| Compound | Symmetry | Method | Result |
|---|---|---|---|
| LiCaH3 | Imma | r²SCAN | cell volume V 194.4 Å³; number of atoms in the cell 20; volume per atom 9.720 Å³ |
| rhombohedral Ti2SrBaO6 | R3m, No. 160 | r²SCAN | conventional cell volume (hexagonal axes, 30 atoms) 374.7 Å³ |
| monoclinic Nb3Te4Se2 | C2/m, No. 12 | rev-vdW-DF2 | cell volume 449.5 Å³; number of atoms in the cell 18 |
| rhombohedral Zr4O4TeS3 | R3, No. 146 | GGA-PBE | cell volume (hexagonal axes, Z = 3) 596.1 Å³; volume per atom 16.56 Å³ |
| orthorhombic Al2SSe2 | Immm, No. 71 | GGA-PBEsol | unit cell volume 196.3 Å³; number of atoms in the cell 10 |
| orthorhombic InAsTe3 | Cmc21, No. 36 | rev-vdW-DF2 | cell volume V (20 atoms) 604.6 Å³ |
| tetragonal Al8Mn4La | I4/mmm, No. 139 | GGA-PBEsol | unit cell volume (26 atoms) 402.5 Å³; volume per atom 15.48 Å³ |
| TiNb2PtCu6 | P4mm | LDA | unit cell volume 130.7 Å³; number of formula units Z 1 |
| rhombohedral LuScO3 | R-3c, No. 167 | SevenNet-l3i5+D3(BJ) (machine-learned potential) | unit cell volume (hexagonal axes, 30 atoms) 392.8 Å³ |
| tetragonal SnInPd2 | P4/mmm, No. 123 | MACE-MPA-0 (machine-learned potential) | volume of the conventional unit cell (Z = 2) 152.9 Å³ |
| RbCaAs | P63/mmc | r²SCAN+rVV10 | unit-cell volume (Z = 2) 169.9 Å³ |
| antiperovskite BiCa3N | - | r²SCAN+rVV10 | conventional cell volume 115.1 Å³; number of atoms in the cell 5; volume per atom 23.02 Å³ |